Task: estimate the r2SCAN result for praseodymium copper antimonide (Pr3Cu3Sb4) (space group I-43d, no. 220).
Answer: me* 0.25 m_0

Q: What does HISS give for C8H8N2O2 (space group C2/c, no. 15) (external pressure of 1.5 GPa)?
A: The me* is 1.46 m_0.

Task: estimate the r2SCAN+rVV10 result for Zr6Rb4BCl18 (space group C2/m, no. 12).
Answer: me* 50.00 m_0

Task: estimate the r2SCAN result for BaSiB2Se6 (space group P1, no. 1).
Answer: me* 0.61 m_0

Q: What does r2SCAN+rVV10 give for radium uranium sulfide (Ra2US6) (space group P4_2/nmc, no. 137)?
A: The me* is 7.10 m_0.

Task: estimate the r2SCAN+U result for sodium iron oxide (Na8Fe2O7) (space group P2_1/c, no. 14).
Answer: me* 0.56 m_0

Task: estimate the r2SCAN+U result for CoPO4 (cobalt(III) phosphate) (space group P2_1, no. 4).
Answer: me* 14.00 m_0

Q: What does PBEsol give for rubidium thallium indium oxide (Rb3Tl2InO6) (space group C2/m, no. 12)?
A: The me* is 0.27 m_0.